DFT results

Compound, Space group, Theory, Cell volume (Z = 2) [Å³], Volume per atom [Å³]
orthorhombic Ag3Ca4Ge, Pmn21, DFT (r2SCAN), 419.8, 26.24